Q: What does SCAN+rVV10 give for Eu<sub>2</sub>SnSeTe<sub>2</sub> [Imm2, No. 44] (remark: another spin order may be lower)?
A: The total spin moment per formula unit is 14.00 μB.

Q: What does GGA-PBEsol give for NiCu [P-3m1, No. 164]?
A: The total spin moment per formula unit is 0.41 μB.

Task: estimate the GGA-PBEsol result for Sc<sub>2</sub>Fe<sub>17</sub> [R-3m, No. 166].
Answer: total spin moment per formula unit 29.72 μB

Task: estimate the GGA-PBEsol result for GdPd<sub>2</sub>Si<sub>3</sub> [P6/mmm, No. 191] (remark: another spin order may be lower).
Answer: total spin moment per formula unit 6.83 μB

Q: What does r²SCAN give for palmierite-type Ba<sub>3</sub>Nb<sub>2</sub>O<sub>8</sub>?
A: The total spin moment per formula unit is 0.00 μB.

Task: estimate the r²SCAN result for KCuAu<sub>3</sub>Zn [P-6m2, No. 187].
Answer: total spin moment per formula unit 0.00 μB

Q: What does HSE06 give for Ba<sub>2</sub>Bi<sub>2</sub>O<sub>5</sub> [P2<sub>1</sub>/c, No. 14]?
A: The total spin moment per formula unit is 0.00 μB.

Task: estimate the r²SCAN result for GdYH<sub>2</sub>O<sub>2</sub> [P-4m2, No. 115].
Answer: total spin moment per formula unit 0.00 μB

Q: What does GGA-PBEsol give for TiAu<sub>3</sub> [I4/mmm, No. 139]?
A: The total spin moment per formula unit is 0.27 μB.

Task: estimate the r2SCAN+U+rVV10 result for MgSbO(PO<sub>4</sub>) [P-1, No. 2].
Answer: total spin moment per formula unit 0.00 μB

Task: estimate the r²SCAN result for La<sub>3</sub>B<sub>3</sub>N [P-1, No. 2] (remark: the magnetic order is undecided).
Answer: total spin moment per formula unit 0.90 μB

Q: What does r2SCAN+rVV10 give for CsMo<sub>3</sub>Te<sub>3</sub> [P6<sub>3</sub>/m, No. 176]?
A: The total spin moment per formula unit is 0.00 μB.

Q: What does GGA-PBE give for YTe [P6<sub>3</sub>/mmc, No. 194]?
A: The total spin moment per formula unit is 0.00 μB.

Q: What does rMS-RPBEl give for TaMn2Ge [Fm-3m] (remark: another spin order may be lower)?
A: The total spin moment per formula unit is 5.08 μB.

Q: What does r2SCAN+rVV10 give for Eu2O2S [P-3m1]?
A: The total spin moment per formula unit is 12.0 μB.

Q: What does r2SCAN+rVV10 give for Tl2MgSi3Se8 [C2/c]?
A: The total spin moment per formula unit is 0.00 μB.